DFT results

A (110) slab of Y2NiRu (Fm-3m) was studied in DFT-r2SCAN, where its electron work function equals 3.49 eV.
A (0001) slab of 2H-metallic silver (7.2 Å thick film) was studied in DFT-PBE, where its electron work function equals 4.51 eV. Experiment gives Ag (fcc, Fm-3m) a work function of 4.26 eV.
Within DFT-PBE, a (010) slab of Ca3Au (Pnma) is found to have an electron work function of 2.69 eV.
Within DFT-PBE, a (211) slab of CsCl-type PdCu is found to have an electron work function of 4.81 eV.
The (001) surface of MnAl12 (Im-3) (11.1 Å film) was studied in WC, where its electron work function equals 4.01 eV.
The (0001) surface of KAuGe (P63/mmc) was studied in DFT-PBE, where its electron work function equals 1.58 eV.
A sheet of TiSe2 was studied in DFT-r2SCAN, where its electron work function equals 5.43 eV.
Within DFT-r2SCAN, the (111) surface of LaMg2Ga2 (P4/mmm) is found to have an electron work function of 3.82 eV.
A (211) slab of B2 LaIn was studied in DFT-r2SCAN, where its electron work function equals 2.99 eV.
A (100) slab of protactinium mononitride (Fm-3m) was studied in DFT-PBE, where its electron work function equals 2.37 eV.
Within DFT-PBEsol, the (001) surface of Zr3CN2 (Immm) (14.6 Å film) is found to have an electron work function of 2.55 eV.
Within DFT-r2SCAN, a sheet of TiPI (P3m1) (3 layers) (remark: doubtful) is found to have an electron work function of 3.70 eV.